DFT results

1. triclinic C11H8Br2 (No. 2): r2SCAN+rVV10 shifted to the HSE06 gap photon energy at which the direct absorption coefficient reaches 1 μm⁻¹ 3.28 eV, calculated energy difference ΔE (absorption onset minus band gap) 0.11 eV, photon energy at which the direct absorption coefficient reaches 10 μm⁻¹ 3.61 eV, direct contribution to the absorption coefficient at 589 nm 0.00 per μm, ideal solar cell efficiency η (thickness L = 0.5 μm, direct absorption) 2.2 %
2. cadmoselite (cadmium selenide): r²SCAN unit-cell parameter a 4.340 Å, lattice constant c 7.078 Å, calculated density 5.505 g cm⁻³, nearest-neighbor distance averaged over all atoms 2.655 Å, shortest Se nearest-neighbour distance 2.655 Å, longest Se–neighbour distance in the first coordination sphere 2.661 Å [experiment: a = 4.298 Å (hexagonal), density = 5.74 g/cm³ (300 K)]
3. Hf4AlC2Sb (P-6m2): r²SCAN Hf 5d PDOS at EF (states/eV/Hf atom) 0.36, Al 3p PDOS at EF (states/eV/Al atom) 0.11, C 2p PDOS at EF (states/eV/C atom) 0.050, Sb 5s PDOS at EF (states/eV/Sb atom) 0.017, Sb 5p PDOS at EF (states/eV/Sb atom) 0.48
4. tetragonal SrH2Br4 (No. 122): r2SCAN+rVV10 volume 25.2 Å³/atom
5. orthorhombic LaCu2Zn (No. 62): r²SCAN ⟨q_Bader⟩(La) 1.36 e, ⟨q_Bader⟩(Cu) -0.51 e, ⟨q_Bader⟩(Zn) -0.33 e
6. Rb9In4As7 (P-1): HSE calculated Eg 1.07 eV
7. tetragonal K2PbP4O12 (No. 82): r²SCAN effective e33 along the optimum direction 0.39 C/m2, maximum longitudinal piezoelectric strain constant 11.5 pC/N, maximum piezoelectric strain constant in shear 37.4 pC/N, magnitude of the hydrostatic piezoelectric strain constant 0.0 pC/N, largest longitudinal open-circuit electric field per unit uniaxial stress 124 mV m/N, largest electromechanical coupling k_t² 3.2 %
8. wurtzite ZnO (P63mc): r²SCAN electron effective mass in the ab plane 0.21 m_0, c-axis electron effective mass 0.20 m_0 [experiment: electron mass = 0.28 m_e (single crystal, in the basal plane, bare mass, magnetic field parallel to c, cyclotron resonance), electron mass = 0.28 m_e (wurtzite, along c, 300 K)]
9. monoclinic Li2MnAlS4 (No. 10): r²SCAN energy above the ground-state hull 47 meV per atom, cohesive energy (E_coh) 4.00 eV/atom, calculated density 2.89 g cm⁻³
10. Ca4PCl5 (C2/m): PET-OMat-S (machine-learned potential) lowest optical phonon frequency at Γ (imaginary shown as negative) 61.14 cm^-1
11. ZrFe (Pm-3m): r²SCAN lightness (L*) 79, a* 0.00, CIE 1976 b* coordinate 3, chroma C* 3
12. monoclinic Cs2CdSnTeSe3 (No. 8), constrained to the Cs2ZnSnTeSe3 lattice: GGA-PBEsol (remark: doubtful) conduction-band effective mass 0.47 m_0